compound & symmetry & case & method & remark & result \\
\hline
monoclinic zirconium oxide & - & V_O defect & HSE & shallow levels aren't counted & q_max (most positive stable charge) 2 e; lowest stable charge state q_min -1 e \\
CaMgCu₂Ge₂ & P3̄m1 & - & r²SCAN & - & DOS at EF 0.33 per eV per atom \\
CdInSbS & R3m & 600 K & r²SCAN+rVV10 & - & phonon frequency at which cumulative κ_lat reaches 50% of the total 28 cm⁻¹; phonon frequency at which cumulative κ_lat reaches 90% of the total 60 cm⁻¹ \\
AgGaAl₄S₈ & P4̄2m & - & r²SCAN & signs depend on the cell's orientation & second-order NLO tensor element d14 -6.06 pm/V \\